First-principles data

P63mc CdS(10-10) on I4/mcm KN3(100) was studied in r²SCAN+rVV10 with HSE06 band edges, where its valence band offset ΔE_v (positive if lower in KN₃) equals 0.706 eV and its conduction band offset ΔE_c (positive if lower in KN₃) equals -2.62 eV. Within r²SCAN+rVV10 with HSE06 band edges, Pnma La2TiO5(001) on P-43m Cu3TaS4(110) is found to have a valence band offset ΔE_v (positive if lower in Cu₃TaS₄) of -1.84 eV and a conduction band offset ΔE_c (positive if lower in Cu₃TaS₄) of 0.41 eV. SrTiO₃(100) [Pm3̄m] on a Si(100) [Fd3̄m] substrate was studied in r²SCAN+rVV10 with dielectric-dependent hybrid r²SCAN band edges (remark: this method missed its lab check), where its valence band offset ΔE_v (positive if lower in Si) equals -3.06 eV and its conduction band offset ΔE_c (positive if lower in Si) equals -0.46 eV. Experimentally, the interface of Si with SrTiO3 has a valence band offset of 2 eV (Si's edge is the higher, film, epitaxial SrTiO3 on n-type Si(001), XPS) and a conduction band offset of 0 eV (in size, photoemission). Within r²SCAN+rVV10 with HSE06 band edges, ZnPtF₆(011̄2) [R3̄] on a BaNiO₃(101̄0) [P6₃/mmc] substrate is found to have a valence band offset ΔE_v (positive if lower in BaNiO₃) of -2.32 eV and a conduction band offset ΔE_c (positive if lower in BaNiO₃) of -1.25 eV. GaAs(110) [F4̄3m] on a SiGe(110) [F4̄3m] substrate, coincidence cell 2 was studied in HSE (remark: this method missed its lab check), where its valence band offset ΔE_v (positive if lower in SiGe) equals -0.34 eV and its conduction band offset ΔE_c (positive if lower in SiGe) equals -0.03 eV. PrOI(001) [P4/nmm] on a Ga₂O₃(100) [C2/m] substrate was studied in r²SCAN+rVV10 with HSE06 band edges (remark: 4f levels left out), where its valence band offset ΔE_v (positive if lower in Ga₂O₃) equals 0.996 eV and its conduction band offset ΔE_c (positive if lower in Ga₂O₃) equals 1.15 eV. Within r²SCAN+rVV10 with HSE06 band edges, ScAl₃N₄(010) [Cm] [wurtzite (11-20)] on a Bi₂O₂Se(112) [I4/mmm] substrate is found to have a valence band offset ΔE_v (positive if lower in Bi₂O₂Se) of -0.897 eV and a conduction band offset ΔE_c (positive if lower in Bi₂O₂Se) of 3.19 eV. CsAu(110) [Pm3̄m] on a CuGaS₂(110) [I4̄2d] substrate was studied in r²SCAN+rVV10 with HSE06 band edges, where its valence band offset ΔE_v (positive if lower in CuGaS₂) equals -0.399 eV and its conduction band offset ΔE_c (positive if lower in CuGaS₂) equals -1.51 eV. Within r²SCAN+rVV10 with HSE06 band edges, LiNbO₂(0001) [P6₃/mmc] on a CuInSe₂(103) [I4̄2d] substrate is found to have a valence band offset ΔE_v (positive if lower in CuInSe₂) of 0.207 eV and a conduction band offset ΔE_c (positive if lower in CuInSe₂) of 1.82 eV. Ba₄Sb₂O(001) [I4/mmm] on a Si₃Ge(110) [P4̄m2] [diamond structure (100)] substrate was studied in r²SCAN+rVV10 with HSE06 band edges, where its valence band offset ΔE_v (positive if lower in Si₃Ge) equals -0.55 eV and its conduction band offset ΔE_c (positive if lower in Si₃Ge) equals -0.42 eV. Within r²SCAN+rVV10 with HSE06 band edges, Cs₂Se₃(010) [Cmc2₁] on a GaAs(110) [F4̄3m] substrate, coincidence cell 4 is found to have a valence band offset ΔE_v (positive if lower in GaAs) of 0.504 eV and a conduction band offset ΔE_c (positive if lower in GaAs) of 0.836 eV. NaF(100) [Fm3̄m] on an Ag₂ZnSiS₄(010) [Pc] substrate was studied in r²SCAN+rVV10 with HSE06 band edges, where its valence band offset ΔE_v (positive if lower in Ag₂ZnSiS₄) equals -2.94 eV and its conduction band offset ΔE_c (positive if lower in Ag₂ZnSiS₄) equals 2.92 eV. C2/m Ga2O3(100) on Fd-3m C(111) was studied in r²SCAN+rVV10 with HSE06 band edges, where its valence band offset ΔE_v (positive if lower in C) equals -2.30 eV and its conduction band offset ΔE_c (positive if lower in C) equals -3.43 eV. In the lab, C on Ga2O3 (β) shows a Schottky barrier for electrons of 1.5 eV (single crystal, (-201) face, graphitic carbon contact, after annealing at 595 K in N2, I-V). GaN(110) [F4̄3m] on a MoTe₂(0001) [P6₃/mmc] substrate was studied in r²SCAN+rVV10 with HSE06 band edges, where its valence band offset ΔE_v (positive if lower in MoTe₂) equals -0.85 eV and its conduction band offset ΔE_c (positive if lower in MoTe₂) equals 0.94 eV. BaSiN₂(010) [Cmce] on a SiO₂(101̄0) [P3₂21] substrate was studied in r²SCAN+rVV10 with HSE06 band edges, where its valence band offset ΔE_v (positive if lower in SiO₂) equals 4.42 eV and its conduction band offset ΔE_c (positive if lower in SiO₂) equals 0.695 eV. RuGa₂(111) [Fddd] on a Mg₃Nb₆O₁₁(101̄0) [P3̄m1] substrate was studied in r²SCAN+rVV10 with HSE06 band edges, where its valence band offset ΔE_v (positive if lower in Mg₃Nb₆O₁₁) equals 0.784 eV and its conduction band offset ΔE_c (positive if lower in Mg₃Nb₆O₁₁) equals 0.192 eV. Within r²SCAN+rVV10 with HSE06 band edges, AgAlO₂(112̄0) [P6₃/mmc] on a Nb₂O₅(001) [C2/c] substrate is found to have a valence band offset ΔE_v (positive if lower in Nb₂O₅) of 1.37 eV and a conduction band offset ΔE_c (positive if lower in Nb₂O₅) of 0.145 eV. Cu₃TaTe₄(110) [P4̄3m] on a SrP(101̄0) [P6̄2m] substrate was studied in r²SCAN+rVV10 with HSE06 band edges, where its valence band offset ΔE_v (positive if lower in SrP) equals -0.92 eV and its conduction band offset ΔE_c (positive if lower in SrP) equals -0.43 eV. Within r²SCAN+rVV10 with HSE06 band edges, CdS(101̄0) [P6₃mc] on a CaS(100) [Fm3̄m] substrate is found to have a valence band offset ΔE_v (positive if lower in CaS) of 0.330 eV and a conduction band offset ΔE_c (positive if lower in CaS) of -0.874 eV. Within r²SCAN+rVV10 with HSE06 band edges, Pmc21 InGaN2(010) [wurtzite (10-10)] on Fd-3m Si(100), fit 2 is found to have a valence band offset ΔE_v (positive if lower in Si) of -1.10 eV and a conduction band offset ΔE_c (positive if lower in Si) of -0.626 eV. Within r²SCAN+rVV10 with dielectric-dependent hybrid r²SCAN band edges, I-42d CdSnP2(110) on P-4m2 AlGaAs2(100) [zincblende (110)] (remark: not checked against measurements) is found to have a valence band offset ΔE_v (positive if lower in AlGaAs₂) of -0.03 eV and a conduction band offset ΔE_c (positive if lower in AlGaAs₂) of -0.60 eV. ZnSnAs₂(110) [I4̄2d] on a CdSnP₂(110) [I4̄2d] substrate was studied in r²SCAN+rVV10 with dielectric-dependent hybrid r²SCAN band edges (remark: not checked against measurements), where its valence band offset ΔE_v (positive if lower in CdSnP₂) equals 0.44 eV and its conduction band offset ΔE_c (positive if lower in CdSnP₂) equals -0.23 eV. Within r²SCAN+rVV10 with HSE06 band edges, PtS₂(0001) [P3̄m1] on a GaN(110) [F4̄3m] substrate is found to have a valence band offset ΔE_v (positive if lower in GaN) of 0.40 eV and a conduction band offset ΔE_c (positive if lower in GaN) of -1.41 eV. Within r²SCAN+rVV10 with HSE06 band edges, SnO₂(110) [P4₂/mnm] on a SiGe(110) [F4̄3m] substrate is found to have a valence band offset ΔE_v (positive if lower in SiGe) of -3.16 eV and a conduction band offset ΔE_c (positive if lower in SiGe) of -1.31 eV.